Calculated properties

formula  symmetry  method  theoretical band gap [eV]
MgZn5S2Se2Te2  P1  DFT-HSE06  2.10
ordered Al0.5In0.25Ga0.25N  No. 82  DFT-HSE06  3.32